Calculated properties

crystal, space group, case, functional, result
cubic GaNbNi, #216, temperature: 600 K, r²SCAN, 100 × F_cubic/F_harmonic at classical thermal displacements 17; 100 × τ_4ph⁻¹/τ_total⁻¹ for heat-carrying modes 11; percentage of lattice thermal conductivity from wave-like tunnelling 1
K3Y2ScS6, C2/m, at 600 K, r²SCAN+rVV10, 100 × F_cubic/F_harmonic at classical thermal displacements 25; 100 × τ_4ph⁻¹/τ_total⁻¹ for heat-carrying modes 11; percentage of lattice thermal conductivity from wave-like tunnelling 13
Ga4GeSb2Te, I-42m, at 300 K, r²SCAN+rVV10, 100 × F_cubic/F_harmonic at classical thermal displacements 17; 100 × τ_4ph⁻¹/τ_total⁻¹ for heat-carrying modes 11; percentage of lattice thermal conductivity from wave-like tunnelling 1
Ba2SnSb2, Cmc21, at 600 K, r²SCAN+rVV10, 100 × F_cubic/F_harmonic at classical thermal displacements 30; 100 × τ_4ph⁻¹/τ_total⁻¹ for heat-carrying modes 11; percentage of lattice thermal conductivity from wave-like tunnelling 21
orthorhombic AlPSe₄, #23, temperature: 600 K, r²SCAN+rVV10, 100 × F_cubic/F_harmonic at classical thermal displacements 23; 100 × τ_4ph⁻¹/τ_total⁻¹ for heat-carrying modes 29; percentage of lattice thermal conductivity from wave-like tunnelling 10
BaB2Se4, Cc, at 300 K, r²SCAN+rVV10, 100 × F_cubic/F_harmonic at classical thermal displacements 15; 100 × τ_4ph⁻¹/τ_total⁻¹ for heat-carrying modes 13; percentage of lattice thermal conductivity from wave-like tunnelling 14
TeO2, P-1, at 300 K, r²SCAN+rVV10, 100 × F_cubic/F_harmonic at classical thermal displacements 14; 100 × τ_4ph⁻¹/τ_total⁻¹ for heat-carrying modes 7; percentage of lattice thermal conductivity from wave-like tunnelling 16
orthorhombic CuHo₂KSe₄, #63, temperature: 600 K, r²SCAN+rVV10, 100 × F_cubic/F_harmonic at classical thermal displacements 30; 100 × τ_4ph⁻¹/τ_total⁻¹ for heat-carrying modes 21; percentage of lattice thermal conductivity from wave-like tunnelling 17
orthorhombic AgSe₂Y, #19, temperature: 300 K, r²SCAN, 100 × F_cubic/F_harmonic at classical thermal displacements 23; 100 × τ_4ph⁻¹/τ_total⁻¹ for heat-carrying modes 16; percentage of lattice thermal conductivity from wave-like tunnelling 32
PtS, P42/mmc, at 600 K, r²SCAN, 100 × F_cubic/F_harmonic at classical thermal displacements 18; 100 × τ_4ph⁻¹/τ_total⁻¹ for heat-carrying modes 17; percentage of lattice thermal conductivity from wave-like tunnelling 0.00
orthorhombic AuF, #62, temperature: 600 K, r²SCAN+rVV10, 100 × F_cubic/F_harmonic at classical thermal displacements 26; 100 × τ_4ph⁻¹/τ_total⁻¹ for heat-carrying modes 27; percentage of lattice thermal conductivity from wave-like tunnelling 5
CuGaCr4Se8, F-43m, at 300 K, r²SCAN, 100 × F_cubic/F_harmonic at classical thermal displacements 17; 100 × τ_4ph⁻¹/τ_total⁻¹ for heat-carrying modes 6; percentage of lattice thermal conductivity from wave-like tunnelling 2
rhombohedral Cr₃Mg₂S₈V, #166, temperature: 300 K, r²SCAN, 100 × F_cubic/F_harmonic at classical thermal displacements 17; 100 × τ_4ph⁻¹/τ_total⁻¹ for heat-carrying modes 5; percentage of lattice thermal conductivity from wave-like tunnelling 4
Cr2(CN2)3, R-3c, at 600 K, r²SCAN, 100 × F_cubic/F_harmonic at classical thermal displacements 21
orthorhombic O₇RuY₃, #38, temperature: 300 K, r²SCAN, 100 × F_cubic/F_harmonic at classical thermal displacements 15; 100 × τ_4ph⁻¹/τ_total⁻¹ for heat-carrying modes 25; percentage of lattice thermal conductivity from wave-like tunnelling 32
La2SiO5, C2/c, at 300 K, r²SCAN, 100 × F_cubic/F_harmonic at classical thermal displacements 14; 100 × τ_4ph⁻¹/τ_total⁻¹ for heat-carrying modes 19; percentage of lattice thermal conductivity from wave-like tunnelling 32
hexagonal BeCrLa₃S₇, #173, temperature: 600 K, r²SCAN, 100 × F_cubic/F_harmonic at classical thermal displacements 25; 100 × τ_4ph⁻¹/τ_total⁻¹ for heat-carrying modes 9; percentage of lattice thermal conductivity from wave-like tunnelling 21
NiAl2S4, P4122, at 300 K, r²SCAN, 100 × F_cubic/F_harmonic at classical thermal displacements 17; 100 × τ_4ph⁻¹/τ_total⁻¹ for heat-carrying modes 3; percentage of lattice thermal conductivity from wave-like tunnelling 4
NbV2O6, P1, at 600 K, r²SCAN+U, 100 × F_cubic/F_harmonic at classical thermal displacements 20; 100 × τ_4ph⁻¹/τ_total⁻¹ for heat-carrying modes 7; percentage of lattice thermal conductivity from wave-like tunnelling 14
α-MnO₄S, -, temperature: 300 K, r²SCAN+U, 100 × F_cubic/F_harmonic at classical thermal displacements 12; 100 × τ_4ph⁻¹/τ_total⁻¹ for heat-carrying modes 14; percentage of lattice thermal conductivity from wave-like tunnelling 8
orthorhombic AlInO₅Sr₂, #36, temperature: 600 K, r²SCAN, 100 × F_cubic/F_harmonic at classical thermal displacements 25; 100 × τ_4ph⁻¹/τ_total⁻¹ for heat-carrying modes 10; percentage of lattice thermal conductivity from wave-like tunnelling 21
cubic As₂Ca₄Te, #227, temperature: 600 K, r²SCAN+rVV10, 100 × F_cubic/F_harmonic at classical thermal displacements 29; 100 × τ_4ph⁻¹/τ_total⁻¹ for heat-carrying modes 10; percentage of lattice thermal conductivity from wave-like tunnelling 15
tetragonal BBaCuLaO₅, #100, temperature: 300 K, r²SCAN, 100 × F_cubic/F_harmonic at classical thermal displacements 15; 100 × τ_4ph⁻¹/τ_total⁻¹ for heat-carrying modes 20; percentage of lattice thermal conductivity from wave-like tunnelling 15
monoclinic O₂V, #15, temperature: 600 K, r²SCAN+U, 100 × F_cubic/F_harmonic at classical thermal displacements 22; 100 × τ_4ph⁻¹/τ_total⁻¹ for heat-carrying modes 7; percentage of lattice thermal conductivity from wave-like tunnelling 7
monoclinic BaO₁₂Sr₃Zr₄, #6, temperature: 300 K, r²SCAN, 100 × F_cubic/F_harmonic at classical thermal displacements 14; 100 × τ_4ph⁻¹/τ_total⁻¹ for heat-carrying modes 13; percentage of lattice thermal conductivity from wave-like tunnelling 26
orthorhombic B₂C₂Mg, #64, temperature: 600 K, r²SCAN, 100 × F_cubic/F_harmonic at classical thermal displacements 14; 100 × τ_4ph⁻¹/τ_total⁻¹ for heat-carrying modes 8; percentage of lattice thermal conductivity from wave-like tunnelling 16
monoclinic AsMnO₄, #14, temperature: 300 K, r²SCAN+U, 100 × F_cubic/F_harmonic at classical thermal displacements 15; 100 × τ_4ph⁻¹/τ_total⁻¹ for heat-carrying modes 18; percentage of lattice thermal conductivity from wave-like tunnelling 15
monoclinic Ca₂CoO₆Te, #14, temperature: 300 K, r²SCAN+U, 100 × F_cubic/F_harmonic at classical thermal displacements 14; 100 × τ_4ph⁻¹/τ_total⁻¹ for heat-carrying modes 9; percentage of lattice thermal conductivity from wave-like tunnelling 9
Mg3ZnO4, Cmmm, at 600 K, r²SCAN, 100 × F_cubic/F_harmonic at classical thermal displacements 20; 100 × τ_4ph⁻¹/τ_total⁻¹ for heat-carrying modes 20; percentage of lattice thermal conductivity from wave-like tunnelling 11
rhombohedral Ni₃O₆Te, #146, temperature: 300 K, r²SCAN+U, 100 × F_cubic/F_harmonic at classical thermal displacements 14; 100 × τ_4ph⁻¹/τ_total⁻¹ for heat-carrying modes 3; percentage of lattice thermal conductivity from wave-like tunnelling 1
rhombohedral In₂S₃, #148, temperature: 300 K, r²SCAN, 100 × F_cubic/F_harmonic at classical thermal displacements 19; 100 × τ_4ph⁻¹/τ_total⁻¹ for heat-carrying modes 7; percentage of lattice thermal conductivity from wave-like tunnelling 11
rhombohedral MnO₃Zr, #161, temperature: 600 K, r²SCAN+U, 100 × F_cubic/F_harmonic at classical thermal displacements 22; 100 × τ_4ph⁻¹/τ_total⁻¹ for heat-carrying modes 14; percentage of lattice thermal conductivity from wave-like tunnelling 19